Computed values

With r²SCAN, we obtain for zirconium nitride (ZrN) (space group P63/mmc, hexagonal) (spin-orbit: if heavy) a ρ(300 K) for 8 nm × 8 nm wire (r2SCAN, SOC-corrected where applicable) of 35.6 uOhm cm.
Calculations on Zr4Ru (space group I4/m) with r²SCAN yield a ρ(300 K) for 8 nm × 8 nm wire (r2SCAN, SOC-corrected where applicable) of 47.6 uOhm cm, a Drude relaxation time at room temperature (r2SCAN, with any spin-orbit correction) of 4.8 fs, a ρph(77 K) from Ziman's formula (r2SCAN, with any SOC correction) of 9.96 uOhm cm, a ħω_p (r2SCAN, incl. any SOC correction) of 4.21 eV, a r2SCAN phonon-limited temperature coefficient of resistivity α at room temperature with any correction for spin-orbit coupling of 0.354 % per K and a ratio of the resistivity along the least conductive direction to that along the most conductive of 1.85.